DFT results

Calculations on tantalum oxytrifluoride (P2<sub>1</sub>2<sub>1</sub>2<sub>1</sub>) with r²SCAN+rVV10 yield a formation energy of -3.32 eV per atom. Calculations on rock-salt sodium iodide (at 0.5 gigapascals) with PET-OMAD-S (machine-learned potential) yield a bulk modulus of 19 GPa. In experiments on NaI (Fm-3m) at ambient pressure, the bulk modulus is 15.1 GPa (piston volume).